{"compound": "rock-salt NaF", "space_group": "Fm-3m", "method": "PBE+D3", "unit cell volume [Å³]": 101.1, "number of atoms in the cell": 8}
{"compound": "Hg4SSe4Zn", "space_group": "Imm2, No. 44", "method": "HISS", "cell volume V [Å³]": 535.3, "number of atoms in the cell": 20}
{"compound": "Au2GaGe3As", "space_group": "Fmm2", "method": "r2SCAN meta-GGA", "unit cell volume (Z = 16) [Å³]": 2402}
{"compound": "BaCuMnSe3", "space_group": "P21/m, No. 11", "method": "r2SCAN meta-GGA", "unit cell volume [Å³]": 290.3, "number of formula units Z": 2}
{"compound": "Pt2SbSc5", "space_group": "I4/mcm, No. 140", "method": "r2SCAN meta-GGA", "unit cell volume [Å³]": 675.2, "number of formula units Z": 4}
{"compound": "Fr3HBr2", "space_group": "P-3m1", "method": "r2SCAN meta-GGA", "unit cell volume [Å³]": 277.6, "number of formula units Z": 1}
{"compound": "Na3S2SbSe2", "space_group": "Fmm2, No. 42", "method": "PET-OMAD-S+D3(BJ) (machine-learned potential)", "unit cell volume (Z = 4) [Å³]": 712.0}
{"compound": "MgLaCuP2", "space_group": "P3m1", "method": "MACE-MPA-0 (machine-learned potential)", "unit cell volume [Å³]": 102.8, "number of atoms in the cell": 5}